DFT results

compound & symmetry & system & theory & remark & result \\
\hline
HfVAl & Imma & - & r²SCAN & - & shortest V–V distance 2.62 Å; shortest Al–Al distance 2.64 Å; nearest-neighbour bond length d(Hf–V) 3.05 Å \\
B$_3$Co$_7$Gd$_2$ & P6/mmm, hexagonal & Gd-155 Mossbauer data & r²SCAN & - & mean isomer shift δ with respect to a source in SmPd$_3$ 0.20 mm/s \\
NaRaY(BO3)2 & R-3 & - & r²SCAN & - & convex hull distance ΔE$_{hull}$ 6 meV per atom; atomisation energy per atom 6.27 eV atom⁻¹; mass density 4.88 g/cm³; ΔE$_f$ with SOC -2.987 eV atom⁻¹ \\
AgInS$_4$Te & Imma, orthorhombic & - & r2SCAN+SOC & The undoped crystal's own electrons and holes change the coefficient by 10 μV/K or more up to 10¹⁸ per cm³ at 600 K and up to 10¹⁹ at 900 K, and the second set's often at heavier doping and lower temperature too. Those values, of which some even have their sign reversed, hang on the gap, and on giving electrons and holes the same relaxation time. r2SCAN usually makes a gap too narrow. HSE06 gives these bands a gap of 1.16 eV & electrical conductivity per relaxation time σ/τ of the undoped material at 600 K 0.0066 ×10¹⁸ per Ω m s; electrical conductivity per relaxation time σ/τ of the undoped material at 900 K 0.15 ×10¹⁸ per Ω m s \\
CuTc$_2$Zr$_3$ & P4/mmm, tetragonal & - & r²SCAN & - & optical dielectric constant (real part, 633 nm) 9.8; optical dielectric constant (imaginary part, 633 nm) 19 \\
SSn & Cmc2$_1$, orthorhombic & nanosheet, 2-layer-thick film & rVV10 & - & cleavage energy E$_{cl}$ 0.54 J/m² \\
ordered In$_{0.5}$Al$_{0.5}$Sb & P$\bar{4}$m2, tetragonal & antisite indium on the aluminum sublattice (In$_\text{Al}$), in the growth environment that most promotes this defect & r2SCAN+rVV10 with HSE06 band edges & - & formation energy at the VBM for charge state 0 -0.03 eV \\
PdSb$_3$Sr$_2$ & Pmm2, orthorhombic & - & r2SCAN+rVV10 & - & ρλ along the worst axis 38.3 ×10⁻¹⁶ Ω m² \\
Ag$_5$Cu$_2$ & I4/mmm, tetragonal & - & r²SCAN & - & CIELAB lightness L* 93; colour parameter a* 0.00; CIELAB b* 12; CIELAB chroma C* 12 \\
HfTi2Ni4Sb4 & I-42m & - & r2SCAN shifted to the HSE06 gap & - & long-wavelength index of refraction 4.23; high-frequency dielectric constant 17.9; 589 nm refractive index 5.01; birefringence Δn at long wavelengths 0.021; double refraction for 589 nm light 0.307; optical absorption edge at 1 μm⁻¹ (direct transitions only) 1.47 eV \\
junction between PbTiO$_3$ and NaTa$_{0.25}$Sb$_{0.75}$O$_3$, strained to GdScO$_3$ (001) & - & - & a dielectric-dependent hybrid+SOC & this method failed a lab check: barrier for electrons & CBM of the second layer relative to the first layer -0.191 eV \\
Cl$_6$PbRb$_2$Tl$_2$ & C2/m, monoclinic & - & r2SCAN+SOC & - & spin-orbit-induced spin splitting in the valence band 0.00 meV; VB spin-splitting coefficient α 0.00 eV Å; energy separation of the spin-split conduction bands 0.00 meV; SOC-induced spin-splitting parameter α (conduction band) 0.00 eV Å \\
Nb6SbTe & Pm-3 & - & r²SCAN & - & optical dielectric constant (real part, 633 nm) 7.6; optical dielectric constant (imaginary part, 633 nm) 36 \\
La$_2$Si$_3$ & P$\bar{1}$, triclinic & - & r²SCAN & - & La 5d orbital occupancy per atom 2.2; occupied La 5d band center relative to the Fermi level -2.31 eV; La 4f orbital occupancy per atom 0.2; occupied La 4f band center relative to the Fermi level -1.55 eV; Si 3p orbital occupancy per atom 2.8; occupied Si 3p band center relative to the Fermi level -2.68 eV \\
ordered In$_{0.5}$Al$_{0.5}$P & P$\bar{4}$m2, tetragonal & - & r²SCAN & - & average ħω_LO 47 meV \\
La$_2$N$_6$PuSr$_3$ & C2/m, monoclinic & - & r2SCAN shifted to the HSE06 gap & - & calculated absorption threshold measured from the band-gap energy 0.32 eV; optical absorption edge at 10 μm⁻¹ (direct transitions only) 1.68 eV; direct-transition absorption coefficient α(589 nm) 6.7 per μm; ideal solar cell efficiency η (thickness L = 0.5 μm, direct absorption) 23.1 % \\